ordered InAs0.5P0.5 [I-42d]
functional: r2SCAN+rVV10
calculated bandgap: 0.6 eV

Cu2CdSiTe4 [Ama2], +2.25% [100]/[010] shear strain
functional: PET-OMat-S (machine-learned potential)
ΔE vs. the undeformed cell: 0.640 meV per atom
σ_shear: 0.312 GPa

CaCuO2 [C2/m], same cell size and shape as CaAuO2
functional: GGA-PBEsol
average distance from each atom to its closest neighbor: 2.019 Å
avg. 1NN shell distance (Cu site): 1.897 Å

YAsS [Pnma]
functional: r²SCAN
solar absorptivity of the opaque material: 55 %
daylight transmission at 10 nm thickness: 37 %
width of the hyperbolic region: 0.00 eV
average interband ε₂ between 800 and 2500 nm: 20

orthorhombic lead pyroantimonate [Ima2], absolute temperature 600 K
functional: r²SCAN
cubic-to-harmonic force ratio in percent at classical thermal displacements: 20
percentage contribution of four-phonon processes to the scattering of heat-carrying phonons: 25
100 × κC/(κP + κC): 58

VCoSn [F-43m], temperature: 300
functional: Boltzmann equation in PET-MAD, on a structure that the potential relaxed and DFT didn't
wave-like tunneling fraction of κL at room temperature from the Boltzmann transport equation with a machine learning potential: 1.38 %
relative weight of the four-phonon channel in the scattering of phonons that carry heat, from MLIP-based Boltzmann transport at room temperature: 12.6 %
phonon MFP at 50% of cumulative κL at room temperature from the Boltzmann transport equation with an MLIP: 37.1 nm
a-axis lattice thermal conductivity at room temperature (BTE, machine-learned potential): 16.86 W/(m K)
phononic thermal conductivity κph parallel to the crystallographic b axis at room temperature from the BTE with a machine learning potential (MLP): 16.86 W/(m K)
lattice thermal conductivity along the c axis at room temperature (BTE, MLIP): 16.86 W/(m K)

C8H12ClNO6 [P-1]
functional: r2SCAN+rVV10
Vzz at the N nucleus: 1.75 ×10²¹ V/m²
EFG asymmetry parameter η at the N site: 0.40
magnitude of CQ(N): 0.865 MHz
highest pure quadrupole resonance frequency of nitrogen: 0.736 MHz
Vzz at the Cl nucleus: 0.82 ×10²¹ V/m²
EFG asymmetry parameter η at the Cl site: 0.63

K2BeSiS4 [P2/c], compare: mixture
functional: GGA-PBEsol
V_PBEsol: 23.77 Å³ per atom
PBEsol formation energy: -1.121 eV/atom

TiAg [Pmma], (010)-plane biaxial strain: +2.4%
functional: GGA-PBEsol
remark: doubtful
ΔE vs. the undeformed cell: 11.79 meV per atom

RhSbTe [P21/c]
functional: r²SCAN
abs. cross section per particle volume (small sphere in water, 400–700 nm): 7.9 μm²/μm³
abs. cross section per particle volume (small sphere in water, 700–1350 nm): 1.6 μm²/μm³

Sr2CuGe [P21/m]
functional: r²SCAN
DOS at the Fermi level: 0.42 per eV per atom

MoPt2-type WPt2
functional: r²SCAN
temperature coefficient of resistivity at room temperature: 0.35 % per K
specific electrical resistance at 77 K: 2.9 μΩ cm
8 nm wire resistivity at room temperature along the best of three axes: 13 μΩ cm
electronic mean free path λ at room temperature weighted by contribution to the current: 6.5 nm
Drude scattering time τ at room temperature: 8.2 fs
electronic thermal conductivity from the Wiedemann–Franz law at room temperature: 45 W/(m K)

Sc5ZnIn4 [P4/mmm]
functional: r²SCAN
5p orbital population per In atom (occupied states): 2.5
occupied In 5p band center relative to the Fermi level: -2.61 eV

(001)-oriented ordered Hg0.5Zn0.5Se surface [P-4m2]
functional: the study of adsorption in HSE06+D4 (starting from r2SCAN+rVV10's structures)
CO adsorption energy (HSE06+D4): -0.18 eV

Sr4N2Br [R-3m]
functional: r2SCAN+rVV10
daylight transmission at 10 nm thickness: 76 %
width of the hyperbolic region: 0.58 eV
average interband ε₂ between 800 and 2500 nm: 0.09

Y4C3 [I-43d]
functional: r²SCAN
K/G: 2.88
speed of longitudinal sound waves: 4.73 km/s
transverse sound velocity: 2.30 km/s
average elastic wave velocity vm: 2.59 km/s
Debye temperature: 297 K
minimum lattice contribution to the thermal conductivity: 0.77 W/(m K)

Ca4ScPd5 [P4/mmm]
functional: r²SCAN
average Ca Bader charge: 1.33 e
average Sc Bader charge: 1.61 e
average Pd Bader charge: -1.38 e

SnTe2 [P-3m1]
functional: r2SCAN+rVV10
occupied Te 5p band center relative to the Fermi level: -2.20 eV

DyBi2O4I [P4/mmm], hole transport
functional: HSE
absolute Seebeck coefficient S(T = 600 K) at doping level N = 1e+18 cm⁻³: 671 μV K⁻¹
absolute Seebeck coefficient S(T = 600 K) at doping level N = 1e+19 cm⁻³: 473 μV K⁻¹
absolute Seebeck coefficient S(T = 600 K) at doping level N = 1e+20 cm⁻³: 276 μV K⁻¹
absolute Seebeck coefficient S(T = 600 K) at doping level N = 1e+21 cm⁻³: 105 μV K⁻¹

(C3H5ON2)(NO3) [Cc]
functional: r2SCAN+rVV10
splitting of the top two valence bands: 0.01 eV

Ti2VMoN2 [Imm2], -3% uniaxial deformation along [001]
functional: GGA-PBEsol
remark: without LO-TO splitting
maximum zone-center phonon frequency (no LO-TO splitting): 694 cm⁻¹

ordered Ba0.5Ca0.5Sn3 [P-6m2]
functional: r²SCAN
resistivity × MFP, worst axis: 41.5 ×10⁻¹⁶ Ω m²

AlSnSbO6 [P-31c], Al-on-Sn antisite
functional: r2SCAN with HSE06 band edges
remark: further charges may be stable
zero-phonon line for electron capture in charge state 0: 2.15 eV
lattice relaxation energy for electron capture by the 0 charge state: 1.20 eV
average vibrational quantum for electron capture by a centre of charge 0: 63 meV
lower-bound estimate of the Huang–Rhys parameter S for electron trapping in charge state 0: 19.2
classical energy barrier to non-radiative electron capture by the defect in charge state 0: 0.19 eV
emission peak energy for radiative electron capture in charge state 0: 0.94 eV

TiS3(001)/SrCl2(110)
functional: r2SCAN+rVV10 with HSE06 band edges
VBO (TiS3 relative to SrCl2): 1.24 eV
CBO (TiS3 relative to SrCl2): -4.32 eV